Calculated properties

[r²SCAN] La2Ga3Ge4 [Cmce]: total spin moment per formula unit = 0.00 μB
[PBE+U] PbMnBiO5 [C2/m, no. 12] (remark: another spin order may be lower): net magnetic moment = 2.0 μB per formula unit
[LDA] CuNaKRbF6 [F-43m, no. 216] (remark: another spin order may be lower): magnetic moment per formula unit = 2.0 μB
[r²SCAN] Ga2CuSi2N5 [Pbcn, no. 60]: net moment = 0.00 μB/formula unit
[r2SCAN+rVV10] Al2BeGe2As4 [P21/c, no. 14]: net magnetic moment = 0.00 μB/formula unit
[r2SCAN+U+rVV10] VMnI5 [P-1, no. 2]: magnetic moment = 7.0 μB per formula unit
[HSE06] CoCaO [P42/mmc, no. 131] (remark: another spin order may be lower): net magnetic moment per formula unit = 1.01 μB
[r²SCAN] Sn2Sr5O9 [P42/mnm, no. 136]: total magnetic moment per formula unit = 0.00 μB
[r2SCAN+U] 2H-strontium nickelate: magnetic moment = 0.00 μB per formula unit
[PBE+U] huntite-type Al3GdB4O12: total spin moment = 7.0 μB per formula unit
[r²SCAN] Li2NaSi [R-3m, no. 166]: net moment = 0.00 μB per formula unit
[r²SCAN] CoLiGe [P-3m1, no. 164]: total magnetic moment = 0.00 μB/formula unit
[GGA-PBE] Na5BO4 [Pmmn]: magnetic moment per formula unit = 0.00 μB
[r²SCAN] ZrPdSi [Pnma]: net magnetic moment = 0.00 μB/formula unit
[GGA-PBE] BeY2SrO5 [I4/mcm, no. 140]: net magnetic moment per formula unit = 0.00 μB
[r²SCAN] Pd2CuBaF8 [P-1, no. 2]: magnetic moment per formula unit = 0.00 μB
[r²SCAN] In4Pt2Y5 [Pbam, no. 55]: total magnetic moment = 0.00 μB per formula unit
[r²SCAN] Ga2U [P6/mmm, no. 191]: net magnetic moment per formula unit = 0.00 μB
[r2SCAN+U] TaCrMn2O6 [R3, no. 146]: magnetic moment per formula unit = 0.00 μB
[r2SCAN+U] Na3CoF6 (sodium hexafluorocobaltate(III)) [P-1, no. 2]: total spin moment per formula unit = 0.00 μB
[GGA-PBE] Ni2In-type CoMnGe: net moment = 3.09 μB/formula unit
[GGA-PBE] KClO4 (potassium perchlorate) [I-42m, no. 121]: total spin moment = 0.00 μB per formula unit
[optB88-vdW] Ni2Pd3CoFe2 [Pmmm, no. 47] (remark: another spin order may be lower): magnetic moment = 9.86 μB per formula unit
[r2SCAN+U] Mo2Ba3O7 [I4/mmm, no. 139]: total magnetic moment = 0.00 μB/formula unit